Computed values

Q: What does r2SCAN+rVV10 shifted to the HSE06 gap give for C10H10Cl6CoN2 in P-1?
A: The refractive index at long wavelengths is 1.72, the electronic permittivity is 2.96, the refractive index at 589 nm is 1.75, the birefringence at long wavelengths is 0.165, the birefringence at 589 nm is 0.176 and the Abbe number is 31.

Task: estimate the r²SCAN result for AgMnCr4Se8 in F-43m.
Answer: magnetic moment 1.14 μB/atom

Task: estimate the r²SCAN result for MnCu2 in I4/mmm.
Answer: shear modulus 42 GPa and Young's modulus 115 GPa

Task: estimate the HSE06 result for K2ZnPH in P21/m.
Answer: calculated least direct gap 2.80 eV and calculated band gap with spin-orbit coupling 2.67 eV

Task: estimate the r²SCAN result for SrCa3Ti4O12 in Pm.
Answer: mean on site force constant (Sr) 146 N/m, mean on site force constant (Ca) 104 N/m, mean on site force constant (Ti) 323 N/m and mean on site force constant (O) 184 N/m

Q: What does r2SCAN with HSE06 band edges give for Ta2B on an InAlAs2(001) substrate (remark: this method failed its lab check)?
A: The electron barrier is 0.52 eV and the hole barrier is 0.84 eV.

Task: estimate the r2SCAN+rVV10 result for the (20-1) surface of CsCu2Sc3Te6 in C2/m (ending in half a plane of Cs over Te, from the bulk band edges).
Answer: surface ionization energy 3.36 eV

Task: estimate the HSE06 result for Cl substituting for O (site 3 of 3) in LaLuSc2O6 in Imm2 (1 in 18) (remark: doubtful: it includes the strain energy of another functional's geometry).
Answer: substitution energy 5.38 eV

Task: estimate the r²SCAN result for Nb4InAlC2 in P-6m2.
Answer: interband ε2 (3 eV) 21 and interband ε2 (5 eV) 16

Task: estimate the r2SCAN+U result for Zn2GaMoO5 in R3m.
Answer: volume 11.5 Å³/atom

Task: estimate the r²SCAN result for Y3Tl5 in Cmcm.
Answer: unscreened plasma energy of free electrons 3.26 eV, least unscreened plasma energy over polarisations 3.13 eV, lowest plasmon 11.28 eV, plasmonic quality −ε1/ε2 at 633 nm 0.25, sunlight absorbed by an opaque piece 37 % and daylight through a 10 nm film 22 %

Q: What does r2SCAN+rVV10 give for P41212 SiO2(100) on top of Fd-3m Ge(110)?
A: The shortest distance across is 1.81 Å.

Q: What does r²SCAN give for AgMg5Se6 in C2/m?
A: The wavelength (dip in reflectance) is 650 nm and the reflectance (dip in reflectance) is 11 %.

Task: estimate the r²SCAN result for La3Mg2Ga4 in C2/m.
Answer: field gradient Vzz (Mg) -1.00 ×10²¹ V/m², field gradient's asymmetry (Mg) 0.87, quadrupole coupling size (Mg) 4.80 MHz and highest NQR line (Mg) 1.30 MHz

Task: estimate the evGW0@r2SCAN result for NaLiAg2HfS4 in P-42m (+1% equibiaxial strain in (001)).
Answer: calculated smallest direct gap 3.953 eV

Task: estimate the r²SCAN result for FePdAu2 in P4/mmm.
Answer: field gradient Vzz (Fe) 7.35 ×10²¹ V/m², field gradient's asymmetry (Fe) 0.00, field gradient Vzz (Pd) 1.02 ×10²¹ V/m², field gradient's asymmetry (Pd) 0.00, quadrupole coupling size (Pd) 16.3 MHz and highest NQR line (Pd) 4.88 MHz

Task: estimate the LMBJ result for InAlPAs in Pmm2.
Answer: calculated smallest direct gap 1.848 eV

Task: estimate the r2SCAN+rVV10 result for 4H-SnSe2 in P63mc (at 600 K).
Answer: frequency below which heat is carried in 100 nm grains (50%) 60 cm-1 and frequency below which heat is carried in 100 nm grains (90%) 121 cm-1

Task: estimate the r2SCAN with HSE06 band edges result for a zinc antisite on the beryllium site (Zn_Be) in BeZnGe2As4 in I-42m (in the growth limit that most favours this defect).
Answer: formation energy with Fermi level at valence band top (charge 0) 0.22 eV

Task: estimate the r²SCAN result for Sr2Pd3Ag in P63/mmc.
Answer: states at the Fermi level 0.36 per eV per atom

Task: estimate the r²SCAN result for W4IrC3 in P-6m2.
Answer: magnetic moment 0.00 μB/atom

Task: estimate the GGA-PBEsol result for MnPd5Si in P4/mmm (+3.6% equibiaxial strain in (001)).
Answer: magnetic moment 0.59 μB/atom

Q: What does r²SCAN give for TiTaSn4 in I4/mcm?
A: The states at the Fermi level is 0.63 per eV per atom.

Q: What does r2SCAN+rVV10 give for GdDyH2I4 in P-6m2 (remark: 4f levels left out)?
A: The energy above hull is 0.0 meV/atom, the density is 6.46 g/cm³ and the net moment without the 4f moments of Dy is 0.00 μB per formula unit.